We ran HSE06 with spin–orbit coupling on p-type transport in Ca₄Sb₂S [I-42d] and found that its highest power factor over relaxation time (with a coefficient of at least 100 microvolt per K, 300 K) is 2.6 ×10¹⁰ W/(m K² s). We ran r2SCAN with spin–orbit coupling on p-type transport in C₈H₁₀CdK₂N₂ [C2/c] and found that its highest power factor over relaxation time (300 K) is 6.4 ×10¹⁰ W/(m K² s), its highest power factor over relaxation time (600 K) is 8.8 ×10¹⁰ W/(m K² s) and its highest power factor over relaxation time (900 K) is 9.8 ×10¹⁰ W/(m K² s). When p-type transport in MgPtO₃ [R3c] is calculated with r2SCAN with spin–orbit coupling (remark: The undoped crystal's own electrons and holes change the coefficient by 10 μV/K or more up to 10¹⁸ per cm³ at 900 K, and the second set's often at heavier doping and lower temperature too. Those values hang on the gap, and on giving electrons and holes the same relaxation time. r2SCAN usually makes a gap too narrow. HSE06 gives these bands a gap of 2.71 eV), the highest power factor over relaxation time (300 K) is 15 ×10¹⁰ W/(m K² s), the highest power factor over relaxation time (600 K) is 25 ×10¹⁰ W/(m K² s) and the highest power factor over relaxation time (900 K) is 26 ×10¹⁰ W/(m K² s). We ran HSE06 with spin–orbit coupling on p-type transport in MgHgZn₂S₄ [I-42m] and found that its highest power factor over relaxation time (300 K) is 16 ×10¹⁰ W/(m K² s), its highest power factor over relaxation time (600 K) is 51 ×10¹⁰ W/(m K² s) and its highest power factor over relaxation time (900 K) is 81 ×10¹⁰ W/(m K² s). When p-type transport in MgNb₂O₆ [P4₂/mnm] is calculated with HSE06 with spin–orbit coupling, the highest power factor over relaxation time (300 K) is 5.8 ×10¹⁰ W/(m K² s), the highest power factor over relaxation time (600 K) is 15 ×10¹⁰ W/(m K² s) and the highest power factor over relaxation time (900 K) is 26 ×10¹⁰ W/(m K² s). We ran r2SCAN with spin–orbit coupling on electron carriers in ScOF [P2₁/c] (remark: The electrons are so heavy that they may hop rather than move in bands, which the calculation assumes) and found that its highest power factor over relaxation time (300 K) is 17 ×10¹⁰ W/(m K² s), its highest power factor over relaxation time (600 K) is 22 ×10¹⁰ W/(m K² s) and its highest power factor over relaxation time (900 K) is 22 ×10¹⁰ W/(m K² s). We ran r2SCAN with spin–orbit coupling on p-type transport in MgCd₄O₅ [I4/m] (remark: The undoped crystal's own electrons and holes change the coefficient by 10 μV/K or more up to 10¹⁹ per cm³ at 600 K and up to 10²⁰ at 900 K, and the second set's often at heavier doping and lower temperature too. Those values, of which some even have their sign reversed, hang on the gap, and on giving electrons and holes the same relaxation time. r2SCAN usually makes a gap too narrow. HSE06 gives these bands a gap of 1.33 eV) and found that its highest power factor over relaxation time (300 K) is 45 ×10¹⁰ W/(m K² s), its highest power factor over relaxation time (600 K) is 80 ×10¹⁰ W/(m K² s) and its highest power factor over relaxation time (900 K) is 98 ×10¹⁰ W/(m K² s). We ran HSE06 with spin–orbit coupling on electron carriers in ZnBeS₂ [Pmn2₁] and found that its highest power factor over relaxation time (300 K) is 6.5 ×10¹⁰ W/(m K² s), its highest power factor over relaxation time (600 K) is 21 ×10¹⁰ W/(m K² s) and its highest power factor over relaxation time (900 K) is 41 ×10¹⁰ W/(m K² s). We ran r2SCAN with spin–orbit coupling on p-type transport in SnSe₂ [Fd-3m] (remark: The undoped crystal's own electrons and holes change the coefficient by 10 μV/K or more up to 10¹⁹ per cm³ at 600 K and up to 10²⁰ at 900 K, and the second set's often at heavier doping and lower temperature too. Those values, of which some even have their sign reversed, hang on the gap, and on giving electrons and holes the same relaxation time. r2SCAN usually makes a gap too narrow. HSE06 gives these bands a gap of 0.92 eV) and found that its highest power factor over relaxation time (300 K) is 57 ×10¹⁰ W/(m K² s), its highest power factor over relaxation time (600 K) is 86 ×10¹⁰ W/(m K² s) and its highest power factor over relaxation time (900 K) is 100 ×10¹⁰ W/(m K² s). We ran HSE06 with spin–orbit coupling on electron carriers in Ga₃AsSe₃ [Cm] and found that its highest power factor over relaxation time (with a coefficient of at least 100 microvolt per K, 300 K) is 1.5 ×10¹⁰ W/(m K² s) and its highest power factor over relaxation time (with a coefficient of at least 100 microvolt per K, 600 K) is 13 ×10¹⁰ W/(m K² s). We ran HSE06 with spin–orbit coupling on electron carriers in PdSeO₃ [P2₁/m] and found that its highest power factor over relaxation time (with a coefficient of at least 100 microvolt per K, 300 K) is 8.6 ×10¹⁰ W/(m K² s). When electron carriers in Ca(HSeO₃)₂·H₂O [P-1] is calculated with r2SCAN with spin–orbit coupling, the highest power factor over relaxation time (300 K) is 7.2 ×10¹⁰ W/(m K² s), the highest power factor over relaxation time (600 K) is 13 ×10¹⁰ W/(m K² s) and the highest power factor over relaxation time (900 K) is 14 ×10¹⁰ W/(m K² s).